Computed values

We ran BEEF-vdW on CS2 (Pbcn) and found that its unit cell volume (Z = 4) is 386.8 Å³ and its volume per atom is 32.24 Å³.
When N6WZr3 (Cmc21, orthorhombic) is calculated with PET-OMAD-S (machine-learned potential), the unit cell volume (Z = 4) is 488.2 Å³.
When AlAsGaP (Pmm2, orthorhombic) is calculated with PET-OMAD-S (machine-learned potential), the unit cell volume is 171.9 Å³ and the number of formula units Z is 2.
We ran PBE+U on Ca2FeNbO6 (P21/m) and found that its unit cell volume is 242.2 Å³ and its number of atoms in the cell is 20.
We ran DFT-r2SCAN on Ge7Ir3 (Im-3m, cubic) and found that its unit cell volume (40 atoms) is 659.6 Å³.
We ran PET-MAD-S 1.6 (machine-learned potential) on TaSi3C2Ge2 (P3m1) and found that its unit cell volume (Z = 1) is 128.3 Å³.
When Fe8Ni2Y5 (I-4, tetragonal) is calculated with DFT-PBE, the unit cell volume (60 atoms) is 963.0 Å³ and the volume per atom is 16.05 Å³.
When As2Ga5P2Sb (R3m, rhombohedral) is calculated with DFT-HSE06, the unit cell volume (hexagonal axes) is 690.6 Å³ and the number of atoms in the cell is 30.
We ran PET-OMat-S (machine-learned potential) on AgGaRe2 (P4/mmm, tetragonal) and found that its unit cell volume (Z = 1) is 61.39 Å³.
We ran r2SCAN+U on MoO36W11 (Pmmm, orthorhombic) and found that its unit cell volume is 716.6 Å³ and its number of formula units Z is 1.
We ran DFT-PBEsol on Hg6S2SeTe3 (Pmmm, orthorhombic) and found that its unit cell volume (12 atoms) is 291.3 Å³ and its volume per atom is 24.27 Å³.
We ran MS-PBEl on NiS (Fm-3m, cubic) and found that its unit cell volume (8 atoms) is 104.7 Å³.
We ran DFT-r2SCAN on Cu2InLuO4 (R-3m, rhombohedral) and found that its unit cell volume (hexagonal axes) is 337.9 Å³ and its number of atoms in the cell is 24.
We ran DFT-r2SCAN on HgS2Zn (I-42d, tetragonal) and found that its unit cell volume is 359.9 Å³, its number of formula units Z is 4 and its volume per atom is 22.50 Å³.
We ran DFT (LDA) on BaO4RuSr (I4mm, tetragonal) and found that its unit cell volume (Z = 2) is 193.0 Å³.
We ran DFT-PBE on Ba2TiSnO6 (P4mm) and found that its unit cell volume is 140.9 Å³, its number of atoms in the cell is 10 and its volume per atom is 14.09 Å³.